Within r2SCAN+rVV10, tetragonal RhBi₄ (space group P4/nbm, #125) is found to have an interband ε2 (3 eV) of 23 and an interband ε2 (5 eV) of 7.0.
CaCuGaGe2 (space group I-4m2) was studied in r²SCAN, where its interband ε2 (0.5 eV) equals 60, its interband ε2 (0.75 eV) equals 32, its interband ε2 (1 eV) equals 18, its interband ε2 (1.25 eV) equals 16, its interband ε2 (1.5 eV) equals 19 and its interband ε2 (2 eV) equals 21.
orthorhombic Y₆Au₂Zn (space group Immm, #71) was studied in r²SCAN, where its interband ε2 (3 eV) equals 8.0 and its interband ε2 (5 eV) equals 5.2.
tetragonal Ca₂AgSn₅ (space group I4̄2m, #121) was studied in r²SCAN, where its interband ε2 (0.5 eV) equals 83, its interband ε2 (0.75 eV) equals 41, its interband ε2 (1 eV) equals 45, its interband ε2 (1.25 eV) equals 51, its interband ε2 (1.5 eV) equals 48 and its interband ε2 (2 eV) equals 25.
Within r²SCAN, Ti8C3Sb2N3 (space group P-3m1) is found to have an interband ε2 (0.5 eV) of 69, an interband ε2 (0.75 eV) of 56, an interband ε2 (1 eV) of 56, an interband ε2 (1.25 eV) of 39, an interband ε2 (1.5 eV) of 27 and an interband ε2 (2 eV) of 18.
monoclinic Y₂Rh₂Al₃ (space group C2/m, #12) was studied in r²SCAN, where its interband ε2 (3 eV) equals 11 and its interband ε2 (5 eV) equals 6.6.
Within r²SCAN, CsCl-type LuPd (space group Pm3̄m, #221) is found to have an interband ε2 (3 eV) of 4.8 and an interband ε2 (5 eV) of 9.5.
Within r²SCAN, tetragonal Sr₃W₂N₆ (space group I4/mmm, #139) is found to have an interband ε2 (3 eV) of 7.0 and an interband ε2 (5 eV) of 5.4.